{"compound": "monoclinic BaCaF7Ga", "space_group": "P21/c", "method": "r²SCAN", "volume of the unit cell (Z = 4) [Å³]": 555.2}
{"compound": "cubic K3Sr", "space_group": "Pm-3m", "method": "MACE-MPA-0 (machine-learned potential)", "volume of the unit cell [Å³]": 273.5, "number of atoms in the cell": 4}